Simulation summary

Crystal; Symmetry; System; Theory; Remark; Result
Ca-Mg-Cd-Al compound Ca6MgCd3Al2; No. 107; -; r²SCAN; -; lowest optical phonon at the zone centre (negative if imaginary) 37.04 cm⁻¹
La2OSeF2; No. 166; positive charge carriers (holes); r2SCAN with spin–orbit coupling; -; "highest power factor over relaxation time (300 K) 4.9 ×10¹⁰ W/(m K² s); highest power factor over relaxation time (600 K) 13 ×10¹⁰ W/(m K² s); highest power factor over relaxation time (900 K) 24 ×10¹⁰ W/(m K² s)"
calcium uranium hafnium nitride Ca2UHfN4; No. 10; -; r²SCAN; -; "resistivity times mean free path along worst axis 45.8 ×10⁻¹⁶ Ω m²; spin polarisation of current 13 %"
Sr4P2Te; No. 227; positive charge carriers (holes); r2SCAN with spin–orbit coupling; -; "highest power factor over relaxation time (300 K) 11 ×10¹⁰ W/(m K² s); highest power factor over relaxation time (600 K) 12 ×10¹⁰ W/(m K² s); highest power factor over relaxation time (900 K) 14 ×10¹⁰ W/(m K² s)"
CaAgSbTe3; P21/m; F on Te's site, site 2e at 0.58 0.25 0.34; r2SCAN+rVV10 with HSE06 band edges; -; "zero phonon line (hole capture at charge 0) 0.77 eV; relaxation energy (hole capture at charge 0) 0.52 eV; mean phonon energy (hole capture at charge 0) 9 meV; lower bound on the Huang Rhys factor (hole capture at charge 0) 60.7; classical barrier to nonradiative capture (hole capture at charge 0) 0.03 eV"
Ni-Ir compound Ni5Ir; No. 189; -; r²SCAN; -; "nearest neighbours (Ni–Ni) 2.49 Å; nearest neighbours (Ni–Ir) 2.51 Å"
Ba-Al compound BaAl5; No. 191; -; PBEsol; -; resistivity at 300 K 21.9 μΩ cm
BiCm3O3; No. 12; -; r²SCAN; -; "electrons per atom (filled shells, Cm 5f) 7.1; band centre from the valence band top (filled shells, Cm 5f) -3.75 eV; electrons per atom (filled shells, O 2p) 4.8; band centre from the valence band top (filled shells, O 2p) -5.53 eV"
copper indium sulfide CuInS2; No. 160; -; r²SCAN; -; "mean Bader basin volume (Cu) 13.5 Å³; mean Bader basin volume (In) 15.4 Å³; mean Bader basin volume (S) 24.7 Å³"
GeTaP3O12; No. 161; -; r²SCAN; -; distance to the next valence band 0.07 eV
AgBS2; No. 46; -; r2SCAN+rVV10; -; formation energy -0.36 eV/atom
strontium ruthenium rhodium germanide SrRuRhGe2; No. 119; -; r²SCAN; -; "electrons per atom (filled shells, Ge 4p) 2.9; band centre from the Fermi level (filled shells, Ge 4p) -3.25 eV"
yttrium scandium germanide Y3Sc2Ge3; No. 193; -; r²SCAN; -; "mean Bader charge (Y) 1.43 e; mean Bader charge (Sc) 1.43 e; mean Bader charge (Ge) -2.23 e"
Zr-Rh-Zn compound Zr2RhZn3; No. 166; -; r²SCAN; -; "log moment slope with log volume 2.39; hydrostatic bulk modulus 134 GPa"
Ba-Sr-La compound Ba3Sr12La; No. 123; -; r²SCAN; -; states at the Fermi level 1.09 per eV per atom
MgPd2Al2; P4/mbm; -; r²SCAN; -; states at the Fermi level 0.21 per eV per atom
monolayer ZrS2 on W(100); -; -; r2SCAN+rVV10; the sheet didn't stay whole; "unrelaxed work of separation 3.16 J/m²; spacing 1.60 Å; work function of the contact 4.18 eV; change of vacuum level on adding the sheet 1.13 eV"
yttrium germanide Y5Ge3; No. 193; dilute limit of Rh doping; r²SCAN; "it replaces Ge; with a chemical potential of -2.47 eV for the replaced atom"; heat of solution from its element -1.36 eV
rubidium terbium holmium oxide Rb2TbHoO4; No. 10; -; HSE06; 4f levels left out; calculated least direct gap 5.07 eV
BaSr2Fe2O6; I4/mmm; -; r2SCAN+U; -; "energy above hull 29 meV/atom; density 5.40 g/cm³"
Cd3Zn2STe4; Cm; -; Stillinger-Weber (force field); without LO-TO splitting; highest zone-center phonon 398 cm-1
strontium technetium oxide Sr3Tc4O12; No. 166; (0001) slab; r²SCAN; -; surface energy 1.42 J/m2
CeFe4Al8; I4/mmm; -; r²SCAN; -; "nearest neighbours (Fe–Fe) 2.49 Å; nearest neighbours (Fe–Al) 2.54 Å; nearest neighbours (Ce–Al) 3.04 Å"
Mg-Pd-Au compound Mg4PdAu2; -; film with its surfaces parallel to the (0001) planes, about 15 Å thick (on the ordered crystal's own axes), with Cd for the outermost Mg; PBEsol; -; "mean distance to the nearest neighbour 2.733 Å; height between the outermost atoms 12.86 Å; distance from a replaced site to the nearest atom of the rest of the film 2.786 Å"
MgSeO3; No. 62; (001) slab; r2SCAN+rVV10; -; surface energy 0.54 J/m2
Au3Zn8; C2/m; -; r²SCAN; -; states at Fermi level with spin-orbit coupling 0.17 per eV per atom
Zr2SbAs; R3m; -; r²SCAN; -; "plasma frequency 0.96 eV; rms Fermi velocity 3.06 ×10⁵ m/s; resistivity times mean free path 177 ×10⁻¹⁶ Ω m²; lowest plasma frequency 0.70 eV; highest plasma frequency 1.06 eV; resistivity times mean free path along best axis 146 ×10⁻¹⁶ Ω m²"
ScF3; Pm-3m; Ti on Sc's site; r2SCAN with HSE06 band edges; -; "zero phonon line (hole capture at charge 0) 5.61 eV; relaxation energy (hole capture at charge 0) 1.64 eV; mean phonon energy (hole capture at charge 0) 77 meV; lower bound on the Huang Rhys factor (hole capture at charge 0) 21.3; classical barrier to nonradiative capture (hole capture at charge 0) 2.42 eV; emission peak if radiative (hole capture at charge 0) 3.98 eV"
Y0.75Ca0.25TiO3; Pnma; random alloy; r2SCAN+U; -; "mixing energy 0.9 meV/atom; interaction parameter 0.025 eV per shared site; net spin moment 0.15 μB/atom; density 4.97 g/cm³; volume above Vegard's law 0.1 %"
wurtzite-stannite CdCu2GeS4; -; (110) slab; r2SCAN+rVV10; -; surface energy 0.48 J/m2
yttrium copper zinc phosphide YCuZnP2; No. 156; -; r²SCAN; signs depend on the cell's orientation; "piezoelectric strain coefficient (d15) 11.8 pC/N; piezoelectric strain coefficient (d22) -0.4 pC/N; piezoelectric strain coefficient (d31) 0.1 pC/N; piezoelectric strain coefficient (d33) -0.3 pC/N"
ZnAl2SnO6; P-3m1; -; vdW-DF2; -; formation energy -2.40 eV/atom